DFT results

Task: estimate the HSE06+BSE result for CF2OS [P21/c, #14].
Answer: Eb (lowest direct exciton) 3.637 eV

Task: estimate the r²SCAN+rVV10 result for MgSc2S4(100) (Fd-3m) deposited on CaO(100) (Fm-3m).
Answer: work of interfacial separation 0.62 J m-2, closest atomic contact across the interface 1.96 Å and interface dipole 2.62 eV